Ba2RhVO6 (Fm-3m, #225) by r2SCAN -> unit-cell volume 498.1 Å³, number of formula units Z 4
CaPbTi2O6 (Pmm2, #25) by PBE -> unit cell volume 135.7 Å³, number of atoms in the cell 10
NiZr19Br19 (R-3, #148) by r2SCAN+rVV10 -> conventional cell volume (hexagonal axes) 5738 Å³, number of atoms in the cell 234
Tm2AlC (P63/mmc, #194) by r2SCAN -> cell volume V 166.0 Å³, number of formula units Z 2
CrVO4 (I41md, #109) by SevenNet-0 (machine-learned potential) -> volume of the unit cell (24 atoms) 248.7 Å³, volume per atom 10.36 Å³
MgNiGa2 (Cmcm) by r2SCAN -> cell volume 243.8 Å³, number of formula units Z 4
Ba4HfZrTi2O12 (Amm2, #38) by PBE -> cell volume (40 atoms) 567.9 Å³
FrRb2Ag3Sb2 (R-3m, #166) by HSE06 -> cell volume V (hexagonal axes, Z = 3) 869.4 Å³
Ag5Pt (Pmmm) by BEEF-vdW -> conventional cell volume 107.8 Å³, number of formula units Z 1
Ta2VIr3Ge3 (Imm2, #44) by r2SCAN -> cell volume V (18 atoms) 311.9 Å³
face-centered cubic Ir by RPBE -> cell volume V (4 atoms) 58.68 Å³
Sr3MgSe4 (P4/mmm, #123) by r2SCAN+rVV10 -> unit-cell volume 225.9 Å³, number of atoms in the cell 8